Calculated properties

Formula	Space group	Method	Result
tetragonal Co5FeNi2	I4/mmm	r2SCAN + spin-orbit coupling	orbital moments (spins along c, Ni) 0.039 μB; orbital moments (spins along a, Ni) 0.043 μB
Lu2Zr2O7	C2/m	DFT-r2SCAN	mean electron effective mass 0.51 electron masses
tetragonal GaGe4Ni3Sr2	P-4m2	DFT-r2SCAN	shear modulus 43.6 GPa; Young's modulus 112 GPa; Poisson ratio 0.29; density 6.62 g/cm³; hydrostatic bulk modulus 89.5 GPa; universal anisotropy index 0.20
trigonal caesium antimony chloride	P-3m1	r2SCAN+rVV10	powder d 0.00 pm/V; largest d with pump and harmonic polarised alike 0.00 pm/V